Calculated properties

Q: What does r²SCAN give for orthorhombic Cd2GeP4 (Pnma, orthorhombic) (300 K)?
A: The median speed (heat carriers along the best direction) is 2.0 km/s and the median lifetime (heat carriers along the best direction) is 27 ps.

Task: estimate the r²SCAN+rVV10 result for mackinawite (iron(II) sulfide) (P4/nmm, tetragonal) (300 K).
Answer: median speed (heat carriers along the best direction) 2.3 km/s and median lifetime (heat carriers along the best direction) 14 ps

Task: estimate the r²SCAN result for orthorhombic calcium gallium phosphide (Ca3Ga2P4) (Pnnm, orthorhombic) (300 K).
Answer: median speed (heat carriers along the worst direction) 2.2 km/s and median lifetime (heat carriers along the worst direction) 13 ps

Task: estimate the r²SCAN+rVV10 result for monoclinic BSF (P2_1/m, monoclinic) (300 K).
Answer: median speed (heat carriers along the worst direction) 1.7 km/s and median lifetime (heat carriers along the worst direction) 3.8 ps